First-principles data

| compound | symmetry | method | remark | net magnetisation [μB per formula unit] |
|---|---|---|---|---|
| orthorhombic CoCu | Amm2 | r2SCAN | another spin order may be lower | 1.77 |